crystal & space group & functional & result \\
\hline
Sr6Ge2ON & P21/c & r2SCAN+rVV10 & distance to the convex hull 4 meV/atom; cohesive energy 3.93 eV atom⁻¹; electronic density of states at the Fermi level N(E$_{F}$) 0.59 per eV per atom; bare Sommerfeld coefficient 13.9 mJ/(mol K²); ρ$_{calc}$ 4.47 g/cm³ \\
Cr3Al2Ge4 & Fdd2 & r2SCAN, harmonic & r2SCAN first phonon gap ω$_{top}$/ω$_{bottom}$ (no gap = 1) 1.04; r2SCAN-calculated energy of zero-point motion 37.2 meV/atom; vibrational contribution to the entropy at 298 K using the r²SCAN functional 260.1 J/(mol K) \\
GeTa$_{2}$Te$_{4}$ & P2$_{1}$/c, No. 14 & r2SCAN+rVV10 & distance to the convex hull 0.0 meV/atom; cohesive energy 4.82 eV atom⁻¹; electronic density of states at the Fermi level N(E$_{F}$) 0.03 per eV per atom; bare Sommerfeld coefficient 0.49 mJ/(mol K²); ρ$_{calc}$ 8.51 g/cm³; spin-orbit-corrected formation energy per atom -0.419 eV atom⁻¹ \\
Pt$_{3}$Ni$_{4}$Cu & I4/mmm, No. 139 & PBEsol+DMFT & Sommerfeld constant 55.440 mJ/(mol K²) \\